According to r2SCAN+rVV10, Gd2SiCl2 (No. 164) has a ΔE_f of -1.81 eV/atom.
According to HSE06, a Br monovacancy (VBr) in InKBr3 (No. 147) (on the 6g position, fractional coordinates 0.09, 0.39, 0.12) has a charge-state transition level (−/+) referenced to the VBM of 2.46 eV and a charge-state transition level (−/+) under the CBM of 0.86 eV.
According to r2SCAN+rVV10, La6AsP2Se3 (C2/m) has a Fermi-level DOS projected onto La 5d orbitals (per eV per La atom) of 0.60, a Fermi-level DOS projected onto La 4f orbitals (per eV per La atom) of 0.096, a Fermi-level DOS projected onto As 4s orbitals (per eV per As atom) of 0.001, a Fermi-level DOS projected onto As 4p orbitals (per eV per As atom) of 0.073, a Fermi-level DOS projected onto P 3p orbitals (per eV per P atom) of 0.056 and a Fermi-level DOS projected onto Se 4p orbitals (per eV per Se atom) of 0.061.
At the r²SCAN level, ZnPtCa4 (No. 15) shows a Ca–Pt nearest-neighbor distance of 2.96 Å and a Ca–Zn nearest-neighbor distance of 3.15 Å.
According to r2SCAN+rVV10, Ba3Ce2PaP6 (C2/m) has a Bader partial charge averaged over Ba sites of 1.33 e, a Bader partial charge averaged over Ce sites of 1.74 e, a Bader partial charge averaged over Pa sites of 2.02 e and a Bader partial charge averaged over P sites of -1.58 e.
At the r2SCAN + spin-orbit coupling level, negative charge carriers (e⁻) in calcite-type aluminum orthoborate shows a S (300 K, doping 1e+18 cm⁻³) of -552 μV K⁻¹, a S (300 K, doping 1e+19 cm⁻³) of -355 μV K⁻¹, a S (300 K, doping 1e+20 cm⁻³) of -170 μV K⁻¹ and a S (300 K, doping 1e+21 cm⁻³) of -47 μV K⁻¹.
At the r2SCAN+rVV10 level, As0.41Se0.59 glass (remark: a learned potential made the glass; its conductivities tend to be high) shows a Cahill–Pohl κ_min at 300 K of 0.26 W m-1 K-1, a high-temperature limit of the Cahill-Pohl minimum thermal conductivity of 0.27 W m-1 K-1, a speed of sound (longitudinal) of 2.17 km/s and a shear sound velocity of 1.15 km/s.
According to r2SCAN+rVV10, the (100) surface of C7H12AgNO3S (C2) (ending in H over C, half a plane of H, Ag, S and H, from the bulk band edges) has a surface ionization potential (IP) of 4.71 eV.
At the r²SCAN level, AlVO4 (Cmcm) (remark: doubtful) shows a m_e* of 2.40 mₑ.
In experiments on CsI (Pm-3m) at ambient pressure, the refractive index is 1.74 (infrared). At the HSE06+BSE level, CsCl-type cesium iodide (under an applied pressure of 0.5 GPa) shows a n at 589 nm including e–h interaction of 2.030.
At the r²SCAN level, HfMgSr2S5 (No. 36) shows a bandgap pressure coefficient α_P of -84.4 meV/GPa, a theoretical V(dE_g/dV) of 3.32 eV, a theoretical logarithmic volume derivative of the minimum direct bandgap of 2.96 eV and a K of 39.3 GPa.
At the r²SCAN level, BaAgGe (P63/mmc) shows a ΔE_f of -0.45 eV/atom.
At the r²SCAN level, IrY8 (No. 189) shows a Bader partial charge averaged over Y sites of 0.34 e and a Bader partial charge averaged over Ir sites of -2.75 e.
Experimentally, CuSeO4·H2O (P-1) has a refractive index of 1.752 (at 589 nm, greatest principal value). At the r2SCAN shifted to the HSE06 gap level, CuSeO4·H2O (No. 2) shows a refractive index n (λ → ∞) of 1.73, an ε_∞ of 2.98, a refractive index at a wavelength of 589 nm of 1.75, an optical birefringence (λ → ∞) of 0.107, an optical birefringence at 589 nm of 0.117 and a ν_d of 41.
At the r2SCAN+rVV10 level, C18H15ISn (P-1) shows a distance to the convex hull of 195 meV per atom, an atomisation energy per atom of 5.07 eV/atom, a mass density of 1.97 g/cm^3 and a ΔE_f with SOC of 0.035 eV/atom.
According to r2SCAN + spin-orbit coupling, electrons in CaTiSi2O7 (C2) (remark: The electrons are so heavy that they may hop rather than move in bands, which the calculation assumes) has a S (900 K, doping 1e+18 cm⁻³) of -901 μV K⁻¹, a S (900 K, doping 1e+19 cm⁻³) of -703 μV K⁻¹, a S (900 K, doping 1e+20 cm⁻³) of -505 μV K⁻¹ and a S (900 K, doping 1e+21 cm⁻³) of -308 μV K⁻¹.